Simulation summary

Fe1 N1 Nb1 (P4/nmm) by r²SCAN with spin–orbit coupling => orbital moments (spins along c, Nb) -0.005 μB, orbital moments (spins along a, Nb) -0.012 μB
Ga6 In8 O21 (P63/m) by r²SCAN => volume 11.8 Å³ per atom
hexagonal Ru(10-10)/rhombohedral NaNO3(10-14) by r²SCAN+rVV10 with HSE06 band edges (remark: this method failed a lab check: a barrier's change between two metals on one substrate) => electron barrier 0.884 eV, hole barrier 4.25 eV
melt-quenched amorphous (TiO2)0.743(PbO)0.209(Nb2O5)0.047 by r²SCAN+rVV10 (remark: a learned potential made the glass; this method failed its lab check; its conductivities tend to be low) => Allen-Feldman thermal conductivity (100 K) 0.408 W/(m K), Allen-Feldman thermal conductivity (150 K) 0.593 W/(m K), Allen-Feldman thermal conductivity (200 K) 0.729 W/(m K), Allen-Feldman thermal conductivity (250 K) 0.826 W/(m K), Allen-Feldman thermal conductivity (400 K) 0.983 W/(m K), Allen-Feldman thermal conductivity (500 K) 1.03 W/(m K)
cubic Cu3VS4(100)/orthorhombic CdP2(100) by r²SCAN+rVV10 => shortest distance across 2.33 Å
Al13 Fe3 (R3c), neutral aluminum vacancy, Wyck. 18b, frac. coords. 0.03 0.18 0.33, Al-rich environment by r²SCAN => unrelaxed formation energy 1.52 eV, change of net moment 0.0 μB
Ge5 Nd2 Pd3 (Ibam) by r²SCAN => states at the Fermi level per eV per atom of its element (Nd 5d) 0.33, states at the Fermi level per eV per atom of its element (Pd 4d) 0.21, states at the Fermi level per eV per atom of its element (Ge 4s) 0.067, states at the Fermi level per eV per atom of its element (Ge 4p) 0.23
melt-quenched amorphous (Al2O3)0.626(TiO2)0.228(HfO2)0.146 by r²SCAN+rVV10 (remark: a learned potential made the glass) => density 4.085 g/cm³, Young's modulus 163.848 GPa, mean coordination of the cations 4.949, mean bond length 1.868 Å, formation energy -3.288 eV/atom